Computed values

According to PET-MAD-S 1.6 (machine-learned potential), Ga6PAs2Sb3 (space group P1) has a volume of the conventional unit cell of 303.8 Å³ and a number of formula units Z of 1.
At the r2SCAN meta-GGA level, NdPtSi (space group No. 109) shows a volume of the conventional unit cell (Z = 4) of 255.8 Å³.
At the r2SCAN meta-GGA level, MnSi (manganese monosilicide) (space group No. 62) shows a volume of the conventional unit cell (Z = 4) of 105.0 Å³ and a volume per atom of 13.12 Å³.
According to r²SCANh, Cs2LiTaO4 (space group No. 36) has a volume of the conventional unit cell of 652.5 Å³, a number of atoms in the cell of 32 and a volume per atom of 20.39 Å³.
At the PET-OMat-S (machine-learned potential) level, Ti3Co2Ir3 (space group No. 189) shows a volume of the conventional unit cell of 112.2 Å³, a number of atoms in the cell of 8 and a volume per atom of 14.03 Å³.
According to HSE06 hybrid DFT, Ag2S (space group Pn-3m) has a volume of the conventional unit cell of 161.4 Å³, a number of formula units Z of 2 and a volume per atom of 26.90 Å³.
At the DFT (PBEsol) level, Rb5AgO2S (space group No. 123) shows a volume of the conventional unit cell of 279.3 Å³ and a number of formula units Z of 1.
At the r2SCAN meta-GGA level, chalcopyrite magnesium silicon nitride shows a volume of the conventional unit cell (Z = 4) of 169.0 Å³.
According to DFT (PBEsol), RbCs3BrICl2 (space group No. 123) has a volume of the conventional unit cell (8 atoms) of 364.1 Å³ and a volume per atom of 45.51 Å³.
At the DFT (PBEsol) level, HfTi3CN2 (space group No. 1) shows a volume of the conventional unit cell of 160.2 Å³ and a number of atoms in the cell of 14.
According to DFT (PBEsol), Ti4Pd (space group I4/mmm) has a volume of the conventional unit cell (Z = 2) of 159.6 Å³.
According to vdW-DF-cx, LiNO3 (lithium nitrate) (space group No. 155) has a volume of the conventional unit cell (hexagonal axes, Z = 3) of 152.3 Å³ and a volume per atom of 10.15 Å³.
According to DFT-LDA, PtNiS4 (space group P-1) has a volume of the conventional unit cell (6 atoms) of 91.56 Å³.
According to r²SCAN+U, MnPaPu2O8 (space group No. 35) has a volume of the conventional unit cell of 349.7 Å³ and a number of atoms in the cell of 24.
According to r2SCAN meta-GGA, BaBiO(BO3) (space group No. 62) has a volume of the conventional unit cell (28 atoms) of 432.6 Å³.
According to GFN1-xTB (tight binding), ordered Si0.5Sn0.5 (space group No. 51) has a volume of the conventional unit cell (4 atoms) of 107.6 Å³.